Simulation summary

Task: estimate the HISS result for tantalum niobium silicide (TaNb₂Si₂) (P4/mbm, #127).
Answer: volume of the conventional unit cell (Z = 2) 155.0 Å³

Task: estimate the r2SCAN result for KTa14Nb4Se4 (P4/mmm).
Answer: unit cell volume 458.8 Å³ and number of formula units Z 1

Task: estimate the r2SCAN result for Pd₄Au intermetallic (Fmmm, #69).
Answer: unit-cell volume 308.7 Å³ and number of formula units Z 4

Q: What does PBE give for SnGeSi₂O₈ (Pm, #6)?
A: The volume of the conventional unit cell is 114.8 Å³ and the number of formula units Z is 1.

Q: What does MS0 give for B4P2NSb (P-4m2)?
A: The unit cell volume (Z = 1) is 92.34 Å³.

Task: estimate the MACE-MPA-0 (machine-learned potential) result for Rb₂Cs₂OBr₂ (I4/mmm, #139).
Answer: volume of the conventional unit cell 581.0 Å³ and number of formula units Z 2

Task: estimate the LDA result for hexagonal close-packed elemental magnesium.
Answer: volume of the conventional unit cell (2 atoms) 43.00 Å³ and volume per atom 21.50 Å³

Q: What does EAM (force field) give for PdPt (Imma)?
A: The volume of the unit cell (Z = 8) is 235.8 Å³.

Q: What does r2SCAN give for Ti5S8 (C2/m)?
A: The cell volume (Z = 2) is 471.6 Å³.

Q: What does r2SCAN give for Hf2ZrN4 (C2/m)?
A: The cell volume (Z = 2) is 186.2 Å³ and the volume per atom is 13.30 Å³.

Task: estimate the r2SCAN result for MgSc4Al6O16 (P2/c).
Answer: unit cell volume (Z = 2) 602.1 Å³

Q: What does PET-OMat-S (machine-learned potential) give for Mg₃Hg₂S₄Te (Imm2, #44)?
A: The conventional cell volume is 528.7 Å³ and the number of atoms in the cell is 20.

Task: estimate the PBEsol result for ZrV₆Mn₂ intermetallic (C2/m, #12).
Answer: cell volume (18 atoms) 236.7 Å³

Q: What does r2SCAN give for Zr₂SiAsTe₂ (P4̄m2, #115)?
A: The unit cell volume (6 atoms) is 145.1 Å³.

Task: estimate the PET-MAD-S 1.6+D3(BJ) (machine-learned potential) result for Ga₇As₆Sb (I4̄m2, #119).
Answer: unit cell volume (Z = 2) 651.1 Å³

Task: estimate the r2SCAN result for BaRh₂Ga₂ intermetallic (Fddd, #70).
Answer: unit cell volume (40 atoms) 862.4 Å³

Task: estimate the r2SCAN result for BiCd₄O(BO₃)₃ (Cm, #8).
Answer: unit cell volume (Z = 2) 439.9 Å³

Task: estimate the r2SCAN result for Ga5As3Te3 (Pmm2).
Answer: unit cell volume (11 atoms) 292.7 Å³

Task: estimate the r2SCAN+D3 result for europium bismuth tungsten oxide (EuBiW₂O₉) (Pnma, #62).
Answer: unit cell volume (52 atoms) 724.9 Å³

Q: What does PBEsol give for strontium rhodium hydride (Sr₂RhH₅) (I4mm, #107)?
A: The volume of the unit cell is 213.7 Å³ and the number of formula units Z is 2.

Task: estimate the r2SCAN result for nickel niobium nitride (NiNb₃N₂) (P6̄m2, #187).
Answer: volume of the unit cell 73.74 Å³ and number of atoms in the cell 6

Q: What does PBE give for YScAlN3 (I4mm)?
A: The volume of the conventional unit cell is 144.1 Å³ and the number of formula units Z is 2.

Q: What does MS2 give for ZrTiSi4 (F222)?
A: The cell volume (24 atoms) is 366.3 Å³.

Task: estimate the PBEsol result for technetium silver fluoride (TcAgF₆) (R3̄, #148) (remark: doubtful: two programs disagree under PBEsol).
Answer: conventional cell volume (hexagonal axes, Z = 3) 357.4 Å³